r²SCAN+rVV10 predicts that glassy Ge29Te71 (at.%) (remark: a learned potential made the glass) has a harmonic specific heat at 500 K of 0.221 kJ/(kg K) and a harmonic specific heat at 600 K of 0.222 kJ/(kg K).
r²SCAN predicts that Fe7GaN2 [Fm-3m] has an abs. cross section per particle volume (small sphere in water, 400–700 nm) of 14 μm²/μm³ and an abs. cross section per particle volume (small sphere in water, 700–1350 nm) of 5.7 μm²/μm³.
r²SCAN gives WNiP2 [P6_3/mmc] a ħΩ_p of 3.5 eV, an RMS Fermi speed of 0.52 ×10⁶ m/s, an ω_log of 18 meV, an α²F(ω)/ω-weighted RMS phonon energy of 25 meV, a product λ⟨ω²⟩ of electron-phonon coupling strength and mean-square phonon energy of 180 meV² and a phonon energy at which the cumulative electron-phonon coupling λ(ω) reaches half its total of 14 meV.
HSE06 predicts that CaH4C4O6 [C222_1] has a calculated smallest valence-to-conduction band separation at the same k-point of 6.63 eV and a calculated band-gap energy (incl. SOC) of 6.54 eV.